Task: estimate the r²SCAN+rVV10 result for CoSi(111)/Rb2PbCl6(111).
Answer: shortest interfacial contact distance 2.21 Å and interface dipole -0.81 eV

Task: estimate the r²SCAN result for a Ba2Zr7O16(10-11) slab in R-3 (Zr termination above O, from the bulk band edges).
Answer: VBM depth below vacuum 5.0 eV